Calculated properties

tungsten trioxide (WO₃) [Pbcm, orthorhombic], n-type carriers; r²SCAN + SOC; Seebeck coefficient at 300 K (doping 1e+18 per cm³): -451 μV/K; Seebeck coefficient at 300 K (doping 1e+19 per cm³): -264 μV/K; Seebeck coefficient at 300 K (doping 1e+20 per cm³): -128 μV/K; Seebeck coefficient at 300 K (doping 1e+21 per cm³): -34 μV/K
MgPtF₆ [R3̄, rhombohedral], free holes; r²SCAN + SOC (remark: The holes are so heavy that they may hop rather than move in bands, which the calculation assumes); Seebeck coefficient at 300 K (doping 1e+18 per cm³): 846 μV/K; Seebeck coefficient at 300 K (doping 1e+19 per cm³): 648 μV/K; Seebeck coefficient at 300 K (doping 1e+20 per cm³): 449 μV/K; Seebeck coefficient at 300 K (doping 1e+21 per cm³): 248 μV/K
tetragonal scheelite bismuth vanadate, free holes; r²SCAN + SOC; Seebeck coefficient at 300 K (doping 1e+18 per cm³): 691 μV/K; Seebeck coefficient at 300 K (doping 1e+19 per cm³): 493 μV/K; Seebeck coefficient at 300 K (doping 1e+20 per cm³): 298 μV/K; Seebeck coefficient at 300 K (doping 1e+21 per cm³): 123 μV/K
1T-titanium diselenide, n-type carriers; HSE06 + SOC; Seebeck coefficient at 300 K (doping 1e+18 per cm³): -16 μV/K; Seebeck coefficient at 300 K (doping 1e+19 per cm³): -17 μV/K; Seebeck coefficient at 300 K (doping 1e+20 per cm³): -28 μV/K; Seebeck coefficient at 300 K (doping 1e+21 per cm³): -48 μV/K